First-principles data

| formula | symmetry | case | method | remark | result | experiment |
|---|---|---|---|---|---|---|
| orthorhombic InPd4As | Pnma | - | r²SCAN | - | density 10.48 g/cm³; energy above competing phases 48 meV/atom; cohesive energy 4.09 eV/atom; states at Fermi level 0.19 per eV per atom | - |
| V2MoFe | Fm-3m | (111) surface, ending in Mo over V and, on the other side, ending in V over Fe | r²SCAN | - | mean surface energy 3.02 J/m²; mean tensile surface stress averaged over directions 1.7 N/m | - |
| TmFe4Si2 | Pnnm | - | r²SCAN | - | formation energy -0.4 eV per atom | - |
| orthorhombic AlCr2VB4 | Pmmm | - | HSE | - | elastic Debye temperature 1021 K | - |
| monoclinic PbKCs2F8 | P2/m | - | r²SCAN | - | net magnetic moment 0.1 μB per atom | - |
| triclinic LiNa3H4Te4 | P1 | - | r²SCAN | doubtful | hole mass (harmonic mean over directions) 0.958 m_e; shear modulus (Hill average) 2.64 GPa; Young's modulus (Hill average) 7.27 GPa; Poisson's ratio (Hill average) 0.380; longitudinal speed of sound in a polycrystal 2.192 km/s | - |
| TiInBi | Fddd | - | r²SCAN | - | sizes of spin moments (with spin-orbit coupling, Ti) 0.39 μB | - |
| cubic CoPSe | P2_13 | - | HSE | - | volume 14 Å³ per atom | - |
| (11-20)-oriented hexagonal Rh3CaB2 surface | P6/mmm | top layer CaRhB2, then 2 Rh and, on the other side, top layer 2 Rh, then CaRhB2 | r²SCAN | - | mean surface energy 2.36 J/m²; mean tensile surface stress averaged over directions 0.1 N/m | - |
| K2NaGaAs2 | Ibam | - | r2SCAN+rVV10 | - | bulk modulus 26 GPa | - |
| CuGe2As3 | Imm2 | (010) surface, 5.9 Å film | r2SCAN-L | - | density of states within about 0.2 eV of the Fermi level 0.229 states/eV per atom | - |
| trigonal CrNaSe2 | P-3m1 | at 1.5 gigapascals | r²SCAN | - | largest spin moment on one atom 3.061 μB; orbital moment of the most magnetic element 0.004 μB | CrNaSe2 (R-3m) at ambient pressure: ordered moment = 2.3 μB (for Cr, neutron diffraction) |